Calculations on triclinic C<sub>20</sub>H<sub>14</sub>F<sub>4</sub>O<sub>4</sub> (P-1) with r2SCAN+rVV10 yield a conduction-band effective mass at 4° from the a axis of 3.5 m0 and an effective electron mass along a direction 5° from [010] of 23 m0.
Calculations on trigonal PdZrF<sub>6</sub> (P-31c) with DFT-r2SCAN yield an electron effective mass along c of 32 m0.
With DFT-r2SCAN, we obtain for orthorhombic Tl<sub>2</sub>ScIO<sub>8</sub> (Cmmm) an electron m* (∥ a) of 0.25 m0, an electron effective mass along c of 0.27 m0 and an electron effective mass along b of 0.38 m0.
With r2SCAN+rVV10, we obtain for triclinic C<sub>8</sub>H<sub>10</sub>N<sub>2</sub>O<sub>7</sub>S (P-1) an effective electron mass along a direction 8° from [010] of 5.1 m0.
Calculations on monoclinic Hg<sub>2</sub>SiF<sub>8</sub> (C2/m) with DFT-r2SCAN yield an electron effective mass along b of 0.64 m0 and an electron effective mass perpendicular to that direction of 0.48 m0.
With r2SCAN+rVV10, we obtain for MnC12N4H8Se2Cl2 (P-1) an effective mass of electrons at an angle of 21° to [1−11] of 7.0 m0, an effective mass of electrons at an angle of 37° to [11−1] of 7.7 m0 and an effective mass of electrons at an angle of 6° to [1−1−1] of 14 m0.
With r2SCAN+rVV10, we obtain for triclinic C<sub>16</sub>H<sub>16</sub>O<sub>4</sub>S (P-1) a [110]-direction electron mass of 16 m0 and an effective mass of electrons at an angle of 21° to [1−10] of 26 m0.
With DFT-r2SCAN, we obtain for hexagonal Al<sub>5</sub>C<sub>3</sub>N (P6<sub>3</sub>/mmc) an electron eff. mass (ab plane) of 0.30 m0 and an electron effective mass along c of 0.62 m0.
Calculations on hexagonal La<sub>3</sub>CuGeS<sub>7</sub> (P6<sub>3</sub>) with DFT-r2SCAN yield an electron eff. mass (ab plane) of 1.3 m0 and an electron effective mass along c of 0.74 m0.
With DFT-r2SCAN, we obtain for monoclinic cesium hexafluoroscandate (P2<sub>1</sub>/c) a m<sub>e</sub>* at 10° from the ab-plane normal of 0.47 m0, an electron effective mass along b of 0.49 m0 and a conduction-band effective mass at 10° from the a axis of 0.52 m0.
With r2SCAN+rVV10, we obtain for triclinic KYGe<sub>2</sub>Br<sub>8</sub> (P-1) an effective mass of electrons at an angle of 3° to [1−10] of 0.54 m0, an effective mass of electrons at an angle of 7° to [11−1] of 0.90 m0 and an effective mass of electrons at an angle of 8° to [111] of 4.1 m0.
With r2SCAN+rVV10, we obtain for monoclinic RhH<sub>2</sub>Cl<sub>6</sub> (C2/c) a conduction-band effective mass at 4° from the a axis of 11 m0, an electron effective mass along b of 17 m0 and a m<sub>e</sub>* at 4° from the ab-plane normal of 27 m0.